{"compound": "orthorhombic Cs2 Mn1 Se3", "space_group": "Cmcm, #63", "method": "r2SCAN+rVV10", "mean Bader charge (Cs) [e]": 0.79, "mean Bader charge (Mn) [e]": 1.11, "mean Bader charge (Se) [e]": -0.89}